First-principles data

r²SCAN run on Ta₃VGe₂C₂ (space group No. 156) finished: E_above_hull = 21 meV atom⁻¹, cohesive energy per atom = 6.96 eV per atom, electronic density of states at the Fermi level N(E_F) = 0.35 per eV per atom, unenhanced Sommerfeld coefficient γ = 6.64 mJ/(mol K²), mass density = 11.67 g/cm3, heat of formation with spin-orbit effects included = -0.519 eV per atom
r²SCAN run on CaAu2Sn (space group Fm-3m) finished: E_above_hull = 52 meV atom⁻¹, cohesive energy per atom = 3.63 eV per atom, electronic density of states at the Fermi level N(E_F) = 0.34 per eV per atom, unenhanced Sommerfeld coefficient γ = 3.20 mJ/(mol K²), mass density = 10.63 g/cm3, heat of formation with spin-orbit effects included = -0.572 eV per atom
PBEsol+DMFT run on NaMoCl₆ (space group No. 148) finished: electronic specific heat coefficient = 52.504 mJ/(mol K²)
PBEsol+DMFT run on NbIrCo₄ (space group No. 216) finished: electronic specific heat coefficient = 86.22 mJ/(mol K²)
r²SCAN run on Ca₄Cu₃Si (space group No. 25) finished: E_above_hull = 46 meV atom⁻¹, cohesive energy per atom = 3.31 eV per atom, electronic density of states at the Fermi level N(E_F) = 0.50 per eV per atom, unenhanced Sommerfeld coefficient γ = 9.44 mJ/(mol K²), mass density = 3.28 g/cm3
r²SCAN run on Nb5MnRu10B4 (space group P4/m) finished: E_above_hull = 0.0 meV atom⁻¹, cohesive energy per atom = 6.65 eV per atom, electronic density of states at the Fermi level N(E_F) = 0.36 per eV per atom, unenhanced Sommerfeld coefficient γ = 17.0 mJ/(mol K²), mass density = 10.02 g/cm3
PBEsol+DMFT run on Ta₃Cr (space group No. 123), at the lattice parameters of Ta₃W finished: electronic specific heat coefficient = 16.968 mJ/(mol K²)
r²SCAN run on W₂Ru₅Ir (space group No. 38) finished: E_above_hull = 0.0 meV atom⁻¹, cohesive energy per atom = 6.96 eV per atom, electronic density of states at the Fermi level N(E_F) = 0.72 per eV per atom, unenhanced Sommerfeld coefficient γ = 13.60 mJ/(mol K²), mass density = 15.68 g/cm3, heat of formation with spin-orbit effects included = -0.142 eV per atom
a learned potential, harmonic, on a structure that the potential relaxed and DFT didn't run on ScZr4C4O (space group I4/m), element: O finished: edge ratio ν_high/ν_low of the lowest-lying vibrational band gap predicted by an ML potential (1 for a gapless spectrum) = 1.02, zero-point energy from a machine-learned potential = 69.7 meV atom⁻¹, vibrational contribution to the entropy at T = 298 K (ML potential) = 166 J/(mol K), MLIP-predicted mean oxygen phonon frequency = 371 1/cm, MLIP-predicted per-axis RMS thermal displacement of O atoms at 298 K = 0.067 Å
r²SCAN run on CaLa₂Ni₉ (space group No. 160) finished: E_above_hull = 4 meV atom⁻¹, cohesive energy per atom = 4.54 eV per atom, electronic density of states at the Fermi level N(E_F) = 0.64 per eV per atom, unenhanced Sommerfeld coefficient γ = 18.2 mJ/(mol K²), mass density = 7.93 g/cm3
r²SCAN run on Pr₂Rh₃Ge (space group No. 166) finished: E_above_hull = 9 meV atom⁻¹, electronic density of states at the Fermi level N(E_F) = 0.52 per eV per atom, unenhanced Sommerfeld coefficient γ = 7.32 mJ/(mol K²), mass density = 9.78 g/cm3
r²SCAN+rVV10 run on Li₂B₂O₄(OH)₄ (space group No. 14) finished: phonon entropy S_ph(50 K) = 8 J/(mol K), phonon entropy S_ph(100 K) = 34 J/(mol K), phonon entropy S_ph(200 K) = 101 J/(mol K), phonon entropy S_ph(298 K) = 170 J/(mol K), phonon entropy S_ph(600 K) = 347 J/(mol K), phonon entropy S_ph(1000 K) = 514 J/(mol K)